Computed values

At the r2SCAN level, In5Ir3La2 (Cmc2_1, No. 36) shows a mean Bader charge on lanthanum atoms of 1.49 e, a mean Bader charge on iridium atoms of -1.51 e and a mean Bader charge on indium atoms of 0.31 e. At the PBEsol level, CuMg4Mo6N12 (P312, No. 149) shows an atomic volume of 9.9 Å³/atom. According to r²SCAN+rVV10, monoclinic cesium tin chloride has a Cs phonon band center of 55 cm^-1, a Sn phonon band center of 97 cm^-1 and a Cl phonon band center of 135 cm^-1. At the HSE06 + SOC level, holes in BeO2Zn (I-42d, No. 122) shows a thermopower at 300 K for a doping level of 1e+18 cm⁻³ of 630 μV/K, a thermopower at 300 K for a doping level of 1e+19 cm⁻³ of 434 μV/K, a thermopower at 300 K for a doping level of 1e+20 cm⁻³ of 258 μV/K and a thermopower at 300 K for a doping level of 1e+21 cm⁻³ of 134 μV/K. At the HSE06 level, ordered Sr0.5Ca0.5ReO3 (Pmc2_1, No. 26) shows a calculated lowest direct bandgap of 2.65 eV, a D_calc of 8.19 g/cm³ and an energy above the convex hull of competing phases of 29 meV atom⁻¹. At the r2SCAN level, Ga3Ge2O14SbSr3 (P321, No. 150) (at 600 K) shows a median heat-carrier MFP of 3.1 nm, a median group velocity vg of the heat carriers of 2.5 km s⁻¹ and a thermal-conductivity-weighted median phonon lifetime of 1.3 ps. According to r2SCAN, ordered Cu2Te2.5Se0.5 (Pmmn, No. 59) has a ΔEf of -0.01 eV atom⁻¹. According to HSEsol, CsErSe3Zn (Cmcm, No. 63) has an electronic dielectric constant of 4.98, a lowest optical phonon frequency ω_opt(Γ) of 34 cm^-1 and a highest Γ-point phonon frequency including LO–TO splitting of 250 cm^-1.